Simulation summary

| compound | space group | theory | result |
|---|---|---|---|
| LuPS4 | P21/c | HSE06 hybrid DFT | computed E_gap 3.13 eV |
| Co2HfSi | Pnma | r2SCAN meta-GGA | volume 13.2 A^3/atom |